DFT results

When rhombohedral ScInGaAlSe<sub>6</sub> (#146) is calculated with DFT (r2SCAN), the unit-cell volume (hexagonal axes, 30 atoms) is 733.1 Å³. We ran r²SCAN+D3(BJ) on ZrTiSn2S4Se4 (P-1) and found that its unit-cell volume (12 atoms) is 287.7 Å³.